At the r²SCAN level, LiBaNpF8 (I-4) shows a ΔE$_f$ of -3.67 eV/atom.
At the r²SCAN level, IrCo$_2$Cr (Amm2) shows a ΔE$_f$ of -0.03 eV/atom.
At the HSE level, Nb4Co4Ga2SbAs (I-4) shows a ΔE$_f$ of -0.37 eV/atom.
At the PET-MAD-S 1.6 (machine-learned potential) level, CuAlTe2 (I-42d) shows a ΔE$_f$ of -0.43 eV/atom.
According to r²SCAN+rVV10, BeCs$_2$Te$_2$ (Ibam) has a ΔE$_f$ of -1.00 eV/atom.
According to GGA-PBEsol, Al$_2$Ge$_2$O$_7$ (C2/c) has a ΔE$_f$ of -2.33 eV/atom.
At the r²SCAN-L level, Zn$_4$Hg$_4$S$_7$Se (P3m1) (remark: doubtful: it includes the strain energy of another functional's geometry) shows a ΔE$_f$ of -0.50 eV/atom.
According to r²SCAN, RhRuSe4 (P21/c) has a ΔE$_f$ of -0.48 eV/atom.
At the PET-OMAD-S (machine-learned potential) level, AuYBaTe$_3$ (P2$_1$/m) shows a ΔE$_f$ of -1.22 eV/atom.
According to r²SCAN+rVV10, Co$_8$Ca$_3$Na$_2$Ge$_8$ (I4/mmm) has a ΔE$_f$ of -0.31 eV/atom.
At the SCAN level, Cd12Ge17B8O58 (P-4) shows a ΔE$_f$ of -1.87 eV/atom.
According to r²SCAN+rVV10, IrSb$_2$O$_5$ (Pbcn) has a ΔE$_f$ of -1.07 eV/atom.
At the r²SCAN level, Cu3AsSe2S2 (Pmn21) shows a ΔE$_f$ of -0.24 eV/atom.
According to HSE, NiCrBaAs$_2$ (I-4m2) (remark: doubtful: it includes the strain energy of another functional's geometry) has a ΔE$_f$ of -0.78 eV/atom.
According to r²SCAN+U, Cu$_2$La$_2$O$_5$ (P-1) has a ΔE$_f$ of -2.45 eV/atom.
At the r²SCAN+D3(BJ) level, AlTlFr$_2$F$_6$ (Fm-3m) shows a ΔE$_f$ of -3.20 eV/atom.